When WCu$_{2}$Ni (Pmmm, #47) is calculated with DFT (PBEsol), the unit cell volume is 48.87 Å³ and the number of formula units Z is 1.

When Ba$_{2}$CuZnSn$_{2}$ (P$\bar{6}$m2, #187) is calculated with PET-OMAD-S (machine-learned potential), the unit cell volume (6 atoms) is 179.5 Å³.

When Ti$_{2}$Ni (Fmmm, #69) is calculated with HSE06 hybrid DFT (remark: doubtful: a missing or small moment may come from starting with too little spin, or none), the unit cell volume (Z = 4) is 172.5 Å³.

We ran r2SCAN meta-GGA on SrMgH$_{4}$ (Cmc2$_{1}$, #36) and found that its unit cell volume (24 atoms) is 297.4 Å³ and its volume per atom is 12.39 Å³.

We ran r2SCAN meta-GGA on InGa$_{3}$BNP$_{4}$ (Cm, #8) and found that its unit cell volume (Z = 2) is 347.8 Å³.

When Al2InGaO6 (R3) is calculated with DFT (PBE), the unit cell volume (hexagonal axes) is 305.5 Å³ and the number of atoms in the cell is 30.

We ran r2SCAN meta-GGA on Cs$_{3}$CaEu$_{4}$Mo$_{8}$O$_{32}$ (P1, #1) and found that its unit cell volume is 782.9 Å³ and its number of formula units Z is 1.

When GaAlO3 (Cm) is calculated with MACE-MPA-0 (machine-learned potential), the unit cell volume (Z = 4) is 205.7 Å³.